Computed values

Pd6Zn2B (Fm-3m)
functional: r²SCAN
remark: metallic, and in good metals electrons carry most of the heat
bulk over shear modulus: 3.33
longitudinal sound speed: 4.80 km/s
transverse sound speed: 2.22 km/s
mean sound speed: 2.50 km/s
Debye temperature: 309 K
minimum lattice thermal conductivity: 0.88 W/(m K)

TiNbInC (No. 187)
functional: r²SCAN
remark: metallic, and in good metals electrons carry most of the heat
bulk over shear modulus: 1.55
longitudinal sound speed: 6.35 km/s
transverse sound speed: 3.74 km/s
mean sound speed: 4.14 km/s
Debye temperature: 497 K
minimum lattice thermal conductivity: 1.2 W/(m K)

Co3RhAl4 (No. 123)
functional: r²SCAN
remark: metallic, and in good metals electrons carry most of the heat
bulk over shear modulus: 1.51
longitudinal sound speed: 7.29 km/s
transverse sound speed: 4.32 km/s
mean sound speed: 4.78 km/s
Debye temperature: 625 K
minimum lattice thermal conductivity: 1.7 W/(m K)

Fe2Co5 (No. 12)
functional: r²SCAN
remark: metallic, and in good metals electrons carry most of the heat
bulk over shear modulus: 1.77
longitudinal sound speed: 6.39 km/s
transverse sound speed: 3.62 km/s
mean sound speed: 4.03 km/s
Debye temperature: 536 K
minimum lattice thermal conductivity: 1.5 W/(m K)

C6H14O6 (No. 4)
functional: r²SCAN+rVV10
bulk over shear modulus: 2.45
longitudinal sound speed: 4.81 km/s
transverse sound speed: 2.47 km/s
mean sound speed: 2.77 km/s
Debye temperature: 424 K
minimum lattice thermal conductivity: 1.4 W/(m K)

PdPtSe4 (No. 10)
functional: r²SCAN+rVV10
remark: metallic, and in good metals electrons carry most of the heat
bulk over shear modulus: 1.83
longitudinal sound speed: 3.41 km/s
transverse sound speed: 1.92 km/s
mean sound speed: 2.14 km/s
Debye temperature: 233 K
minimum lattice thermal conductivity: 0.54 W/(m K)

Ba2SrPt7B2 (R-3m)
functional: r²SCAN
remark: metallic, and in good metals electrons carry most of the heat
bulk over shear modulus: 2.41
longitudinal sound speed: 3.85 km/s
transverse sound speed: 1.99 km/s
mean sound speed: 2.23 km/s
Debye temperature: 253 K
minimum lattice thermal conductivity: 0.63 W/(m K)

CaLaAu4 (No. 44)
functional: r²SCAN
remark: metallic, and in good metals electrons carry most of the heat
bulk over shear modulus: 5.57
longitudinal sound speed: 2.91 km/s
transverse sound speed: 1.11 km/s
mean sound speed: 1.26 km/s
Debye temperature: 131 K
minimum lattice thermal conductivity: 0.35 W/(m K)

cadmium carbodiimide (CdCN2) (No. 166)
functional: r²SCAN
bulk over shear modulus: 4.18
longitudinal sound speed: 5.21 km/s
transverse sound speed: 2.22 km/s
mean sound speed: 2.51 km/s
Debye temperature: 316 K
minimum lattice thermal conductivity: 0.96 W/(m K)